Rb<sub>3</sub>NpPu<sub>3</sub>Te<sub>8</sub> in R-3m, 237Np Mössbauer spectrum by r2SCAN+rVV10 => isomer shift at Np nuclei (NpAl<sub>2</sub> standard) 5 mm/s
MoS<sub>2</sub>, H hopping between interstitial positions, bulk 2H, q=-1 by HSE06 hybrid DFT (remark: this method missed its lab check) => hopping barrier within the (0 0 1) plane 0.47 eV
CaPd<sub>3</sub>B in Cmcm by r2SCAN meta-GGA => partial DOS of Ca 3d states at E<sub>F</sub> per eV and Ca atom 0.16, partial DOS of Pd 4d states at E<sub>F</sub> per eV and Pd atom 0.31, partial DOS of B 2p states at E<sub>F</sub> per eV and B atom 0.66
Rb2LiAlBi2 in Ibam by r2SCAN + spin-orbit coupling (remark: The undoped crystal's own electrons and holes change the coefficient by 10 μV/K or more up to 10¹⁸ per cm³ at 600 K and up to 10¹⁹ at 900 K, and the second set's often at heavier doping and lower temperature too. Those values hang on the gap, and on giving electrons and holes the same relaxation time. r2SCAN usually makes a gap too narrow. HSE06 gives these bands a gap of 0.55 eV) => Seebeck coefficient α at 300 K without doping -499 μV/K, Seebeck coefficient α at 600 K without doping -65 μV/K
Ag2Al2SnS6 in C2/m by r2SCAN meta-GGA => energy separation between the two highest valence bands 0.17 eV
YZr<sub>5</sub>O<sub>12</sub> in P1 by r2SCAN meta-GGA => stiffness coefficient c<sub>44</sub> 94.0 GPa, stiffness coefficient c<sub>55</sub> 65.9 GPa, stiffness coefficient c<sub>66</sub> 61.6 GPa, stiffness coefficient c<sub>14</sub> 1.1 GPa, stiffness coefficient c<sub>15</sub> -2.2 GPa, stiffness coefficient c<sub>16</sub> -16.5 GPa
Nb<sub>2</sub>CoIrPt<sub>8</sub> in P-4m2 by OFR2 => calculated bandgap energy 0.00 eV
AcRhPO in P4/nmm by r2SCAN meta-GGA => principal EFG component V<sub>zz</sub> at the Ac site 2.95 ×10²¹ V/m², Ac-site field-gradient asymmetry parameter 0.00, principal EFG component V<sub>zz</sub> at the P site -2.37 ×10²¹ V/m², P-site field-gradient asymmetry parameter 0.00, principal EFG component V<sub>zz</sub> at the O site 1.25 ×10²¹ V/m², O-site field-gradient asymmetry parameter 0.00
CsCu<sub>2</sub>I<sub>3</sub> in Cmcm by r2SCANh => formation enthalpy -0.82 eV/atom
Ru<sub>3</sub>As<sub>2</sub> in P-3m1 by SevenNet-0 (machine-learned potential) => minimum optical phonon frequency ω<sub>min</sub> at the Γ point (imaginary modes negative) 60.79 cm⁻¹
Zr5CTe3 in Pnma by DFT (PBEsol) => shear modulus 33 GPa, Young modulus 82 GPa
TiRh3 in P63/mmc by r2SCAN meta-GGA => near-Fermi-level density of states (DOS, window half-width ≈ 0.4 eV) 0.811 states/eV per atom
CuZnCr<sub>4</sub>S<sub>8</sub> in I-4m2, neutral vacant Cr site (Va<sub>Cr</sub>), 28-atom host supercell by HISS => net spin magnetic moment per cell 16.01 μ_B, highest spin moment of any atom 2.995 μ_B
Sc<sub>5</sub>MgRu<sub>4</sub> in P4/mmm by r2SCAN meta-GGA => L* value 73, CIELAB a* -2, CIELAB b* 4, chroma C* 4
Ni<sub>3</sub>P<sub>2</sub>Se<sub>8</sub> in P-3m1 by r2SCAN+rVV10 => frequency of the highest phonon mode 545 cm⁻¹, highest zone-center longitudinal optical phonon frequency 545 cm⁻¹, average phonon frequency 191 cm⁻¹, Debye temperature from the first moment of the phonon density of states 367 K, width of the largest phonon bandgap 130 cm⁻¹, E<sub>ZPE</sub> 35.6 meV per atom
Ba<sub>2</sub>SeS<sub>6</sub> in P-1 by r2SCAN+rVV10 => stiffness coefficient c<sub>24</sub> 1.1 GPa, stiffness coefficient c<sub>25</sub> -0.9 GPa, stiffness coefficient c<sub>26</sub> -0.1 GPa, stiffness coefficient c<sub>34</sub> 1.3 GPa, stiffness coefficient c<sub>35</sub> 0.1 GPa, stiffness coefficient c<sub>36</sub> 1.1 GPa
Sr<sub>2</sub>Pt<sub>4</sub>ZnIn<sub>3</sub> in P-4m2 by r2SCAN meta-GGA => ε″ (interband, 3 eV) 8.0, ε″ (interband, 5 eV) 4.5
ZrWSi in Pnma by r2SCAN meta-GGA => calculated bandgap energy 0.00 eV
Cs2TcBr5Cl in I4mm by r2SCAN+rVV10 => Tc–Cl nearest-neighbor distance 2.37 angstrom, Tc–Br nearest-neighbor distance 2.52 angstrom, Cs–Br nearest-neighbor distance 3.73 angstrom
AcF<sub>2</sub>I in P-3m1, -2.4% uniaxial strain parallel to [1-100] by rVV10 (remark: without LO-TO splitting) => top zone-centre optical mode 340 cm⁻¹
ZrNbGe2Sb2 in P4mm by r2SCAN meta-GGA => unscreened intraband plasma energy 3.15 eV, lowest of the three principal unscreened plasma energies 1.66 eV, lowest plasmon frequency 17.96 eV, fraction of incident sunlight absorbed by an opaque specimen 50 %, luminous transmittance T<sub>lum</sub> for a 10 nm thin film 17 %, energy width ΔE of the hyperbolic window 0.00 eV
Li<sub>3</sub>LaAs<sub>2</sub> in P-3m1, evaluated at temperature T = 600 K by r2SCAN meta-GGA => κ<sub>L</sub> along a 1.7 W/m·K, lattice thermal conductivity along [010] 1.7 W/m·K, κ<sub>lat</sub> (c axis) 1.5 W/m·K
Ra<sub>2</sub>OsO<sub>5</sub>(OH) in Cm by r2SCAN meta-GGA => E above hull 0.0 meV per atom, cohesive energy 5.02 eV/atom, density 7.92 g/cc, formation energy with SOC -1.978 eV/atom
BaCa<sub>2</sub>O<sub>3</sub> in Immm, lattice fixed to that of BaSr<sub>2</sub>O<sub>3</sub> by r2SCAN meta-GGA => minimum optical phonon frequency ω<sub>min</sub> at the Γ point (imaginary modes negative) -153.3 cm⁻¹
Y<sub>2</sub>InGe<sub>2</sub> in P4/mbm by r2SCAN meta-GGA => plasma frequency anisotropy ω<sub>p</sub>,mid/ω<sub>p</sub>,max along the principal axes 0.87, solar absorptivity of a planar surface 45 %, daylight transmittance at a film thickness of 10 nm 22 %, localized surface plasmon resonance quality factor −ε<sub>1</sub>/ε<sub>2</sub> at 633 nm 0.02, spectral reflectance at 633 nm 58 %, polarised reflectance contrast ΔR at 633 nm 6 points
Gd4N2Se2S in C2/m by r2SCAN meta-GGA => calculated min. direct gap 1.73 eV
Ta<sub>2</sub>V<sub>3</sub>Cr in R-3m by r2SCAN meta-GGA => ε″ (interband, 3 eV) 18, ε″ (interband, 5 eV) 14
Y<sub>5</sub>GaAl<sub>4</sub> in P4/mmm by r2SCAN meta-GGA => partial DOS of Y 4d states at E<sub>F</sub> per eV and Y atom 0.42, partial DOS of Ga 4s states at E<sub>F</sub> per eV and Ga atom 0.065, partial DOS of Ga 4p states at E<sub>F</sub> per eV and Ga atom 0.20, partial DOS of Al 3p states at E<sub>F</sub> per eV and Al atom 0.14
Sr2LaF7 in P3m1 by r2SCAN shifted to the HSE06 gap => photon energy hν at the 1 per micron onset of direct absorption 8.59 eV, calculated E<sub>onset</sub> − E<sub>g</sub> 0.00 eV, photon energy hν at the 10 per micron onset of direct absorption 8.96 eV, absorption coefficient at 589 nm from direct transitions 0.00 per μm, maximum theoretical PV efficiency for a 0.5-micrometer-thick absorber (direct absorption only) 0.0 %
Mg<sub>2</sub>CoSi<sub>2</sub> in C2/m by r2SCAN meta-GGA => ε′(633 nm) 4.9, imaginary part of the dielectric function at 633 nm 16
La<sub>2</sub>GaTe in P4/mmm by r2SCAN+rVV10 => bare plasma frequency ω<sub>pl</sub> 3.17 eV, rms electron group velocity at E<sub>F</sub> 4.09 ×10⁵ m/s, ρλ 21.0 ×10⁻¹⁶ Ω m², ħω_p,min 2.93 eV, maximum plasma frequency 3.61 eV, resistivity–mean free path product along the best axis 17.7 ×10⁻¹⁶ Ω m²
Hf2NbSnS8 in P2/m by rVV10 => incompressibility 39 GPa